Computed values

Compound  Symmetry  Case  Theory  Result
Ge₂La₅P₂  Cmce, orthorhombic  -  r2SCAN+rVV10  ε″ (interband, 0.5 eV) 46; ε″ (interband, 0.75 eV) 24; ε″ (interband, 1 eV) 16; ε″ (interband, 1.25 eV) 14; ε″ (interband, 1.5 eV) 12; ε″ (interband, 2 eV) 12
β-DyAl3  R-3m  -  r²SCAN  CIELAB lightness L* 82; color coordinate a* 1; CIELAB b* 0.00; CIELAB chroma C* 1
ordered Ga₀.₅Al₁.₅O₃  P2₁/c, monoclinic  Auᵢ  the study of a defect (r2SCAN, against HSE06's band edges)  mid-gap defect formation energy in the most favourable chemical-potential limit 6.45 eV; E_f(Au_i) at EF = E_VBM + Eg/2 with μ_Au at its elemental value 6.45 eV
MgNiSn  F4̄3m, cubic  -  r²SCAN  CIELAB lightness L* 77; color coordinate a* 4; CIELAB b* 12; CIELAB chroma C* 13
CaNb₂S₄  Pbcm, orthorhombic  -  r²SCAN  electron mass parallel to the b-axis 0.53 m_e; electron effective mass along a 0.92 m_e; electron effective mass along [001] 0.98 m_e
Os₃W  P6₃/mmc, hexagonal  -  r²SCAN  calculated density 21.68 g cm⁻³; signed distance to the hull of all other phases (positive above) -4 meV/atom; cohesive energy Ec 8.13 eV atom⁻¹; density of states at the Fermi energy 0.79 per eV per atom
Cu₃NbSSe₃  R3m, rhombohedral  -  r²SCAN  maximum polar LO phonon wavenumber 423 cm⁻¹
CLi₄Mn₄N₂S  Pnc2, orthorhombic  -  r²SCAN  max. atomic moment 2.96 μB; magnetic polarization J 0.00 T; ferromagnetic stabilization energy relative to the lowest competing magnetic order -159 meV per magnetic atom